DFT results

| Compound | Space group | Method | Result |
|---|---|---|---|
| Ba3Hf2O5S2 | I4/mmm | DFT-r2SCAN | rms thermal displacement of S atoms parallel to c at 298 K 0.075 Å; root mean square atomic displacement (S, ⊥ c, 298 K) 0.082 Å |
| silver indium tungstate | C2/c | DFT-r2SCAN | r.m.s. amplitude of vibration of silver parallel to the a axis at 298 K 0.093 Å; root mean square displacement (RMSD) of Ag along the crystallographic b axis at 298 K 0.115 Å; rms thermal displacement of Ag atoms parallel to c at 298 K 0.097 Å; r.m.s. amplitude of vibration of indium parallel to the a axis at 298 K 0.070 Å; root mean square displacement (RMSD) of In along the crystallographic b axis at 298 K 0.087 Å; rms thermal displacement of In atoms parallel to c at 298 K 0.076 Å |
| La2ZnTi2O8 | P-4m2 | DFT-r2SCAN | rms thermal displacement of La atoms parallel to c at 298 K 0.073 Å; root mean square atomic displacement (La, ⊥ c, 298 K) 0.068 Å; rms thermal displacement of Zn atoms parallel to c at 298 K 0.096 Å; root mean square atomic displacement (Zn, ⊥ c, 298 K) 0.088 Å; rms thermal displacement of Ti atoms parallel to c at 298 K 0.080 Å; root mean square atomic displacement (Ti, ⊥ c, 298 K) 0.059 Å |
| Ga2SnO4 | Ama2 | DFT-r2SCAN | r.m.s. amplitude of vibration of oxygen parallel to the a axis at 298 K 0.132 Å; root mean square displacement (RMSD) of O along the crystallographic b axis at 298 K 0.117 Å; rms thermal displacement of O atoms parallel to c at 298 K 0.093 Å |
| TlZn(SO4)Cl | P2_1/c | DFT-r2SCAN | r.m.s. amplitude of vibration of thallium parallel to the a axis at 298 K 0.174 Å; root mean square displacement (RMSD) of Tl along the crystallographic b axis at 298 K 0.209 Å; rms thermal displacement of Tl atoms parallel to c at 298 K 0.193 Å; r.m.s. amplitude of vibration of zinc parallel to the a axis at 298 K 0.145 Å; root mean square displacement (RMSD) of Zn along the crystallographic b axis at 298 K 0.122 Å; rms thermal displacement of Zn atoms parallel to c at 298 K 0.139 Å |
| Y3BiRu4O14 | R-3m | DFT-r2SCAN | rms thermal displacement of O atoms parallel to c at 298 K 0.074 Å; root mean square atomic displacement (O, ⊥ c, 298 K) 0.074 Å |
| Ba2VN3 | Cmce | DFT-r2SCAN | r.m.s. amplitude of vibration of barium parallel to the a axis at 298 K 0.099 Å; root mean square displacement (RMSD) of Ba along the crystallographic b axis at 298 K 0.091 Å; rms thermal displacement of Ba atoms parallel to c at 298 K 0.090 Å; r.m.s. amplitude of vibration of vanadium parallel to the a axis at 298 K 0.067 Å; root mean square displacement (RMSD) of V along the crystallographic b axis at 298 K 0.075 Å; rms thermal displacement of V atoms parallel to c at 298 K 0.066 Å |
| Ca2ScMoO6 | P21/c | r2SCAN+U | r.m.s. amplitude of vibration of calcium parallel to the a axis at 298 K 0.083 Å; root mean square displacement (RMSD) of Ca along the crystallographic b axis at 298 K 0.081 Å; rms thermal displacement of Ca atoms parallel to c at 298 K 0.086 Å; r.m.s. amplitude of vibration of scandium parallel to the a axis at 298 K 0.063 Å; root mean square displacement (RMSD) of Sc along the crystallographic b axis at 298 K 0.064 Å; rms thermal displacement of Sc atoms parallel to c at 298 K 0.062 Å |